{"formula": "La4N2Se3", "sg": "#12", "xc": "r2SCAN+rVV10", "La 5d orbital occupancy per atom": 1.7, "DOS-weighted average of E − E_VBM over occupied La 5d states [eV]": -2.09, "La 4f orbital occupancy per atom": 0.2, "DOS-weighted average of E − E_VBM over occupied La 4f states [eV]": -0.99, "N 2p orbital occupancy per atom": 3.8, "DOS-weighted average of E − E_VBM over occupied N 2p states [eV]": -1.02}
{"formula": "Sc2O2Se", "sg": "#194", "xc": "r²SCAN", "per-axis rms displacement of Sc atoms from equilibrium at 298 K [Å]": 0.066, "per-axis rms displacement of O atoms from equilibrium at 298 K [Å]": 0.073, "per-axis rms displacement of Se atoms from equilibrium at 298 K [Å]": 0.068}